First-principles data

[r²SCAN] CrNi9Sn2 (P4/mmm): sizes of spin moments (with spin-orbit coupling, Cr) = 2.32 μB, net spin moment (with spin-orbit coupling) = 1.74 μB per formula unit
[r²SCAN] MoNiPt4 (P2/c): sizes of spin moments (with spin-orbit coupling, Ni) = 0.98 μB
[r²SCAN+U] LiSnVCl6 (P-31c): sizes of spin moments (with spin-orbit coupling, V) = 1.76 μB
[r²SCAN+rVV10] RbNp2Cl8 (P-1): sizes of spin moments (with spin-orbit coupling, Np) = 3.16 μB, net spin moment (with spin-orbit coupling) = 6.74 μB per formula unit
[r²SCAN+U] Ba2La2NiW2O12 (R-3m): sizes of spin moments (with spin-orbit coupling, Ni) = 1.70 μB, net spin moment (with spin-orbit coupling) = 2.00 μB per formula unit
[r²SCAN+rVV10] NiCoTe2 (P-4m2): sizes of spin moments (with spin-orbit coupling, Co) = 1.62 μB
[r²SCAN+rVV10] Fr2OsO3 (P6_3/mmc): sizes of spin moments (with spin-orbit coupling, Os) = 0.67 μB, sizes of spin moments (with spin-orbit coupling, O) = 0.19 μB
[r²SCAN+U+rVV10] RbLiMn2I8 (P-3): sizes of spin moments (with spin-orbit coupling, Mn) = 4.36 μB, net spin moment (with spin-orbit coupling) = 8.26 μB per formula unit
[r²SCAN] FeRhIr2 (I-4m2): sizes of spin moments (with spin-orbit coupling, Fe) = 3.22 μB
[r²SCAN+rVV10] CeYTe3 (Cmcm): sizes of spin moments (with spin-orbit coupling, Ce) = 1.02 μB
[r²SCAN+U] LaFeIrO6 (P312): sizes of spin moments (with spin-orbit coupling, Fe) = 3.93 μB, sizes of spin moments (with spin-orbit coupling, Ir) = 1.05 μB
[r²SCAN] KCuUS4 (P-1): sizes of spin moments (with spin-orbit coupling, U) = 1.09 μB